Computed values

According to r2SCAN+rVV10 with HSE06 band edges, a Ge vacancy defect (Vac_{Ge}) in Ag₂CdGeSeTe₃ (Cm, #8) has a ZPL energy for electron capture by the +2 charge state of 0.34 eV and a classical activation energy for non-radiative electron capture by a centre of charge +2 of 0.00 eV.
According to r²SCAN, iridium-193 Mössbauer spectra of Co₂Fe₃Ir₃ (Pmmm, #47) has an average isomer shift relative to Ir metal of 0.50 mm/s.
According to HSEsol, CrCl3 (C2/m) has a Cr spin moment of 2.73 Bohr magnetons. Experimentally, CrCl3 (vacancy-ordered CdCl2 type) has an ordered moment of 3 μB (for Cr).
According to HSE, TiNiCuSi2 (I-4m2) has a lowest q = 0 optical phonon frequency ν_opt (minus sign if imaginary) of 155.8 1/cm.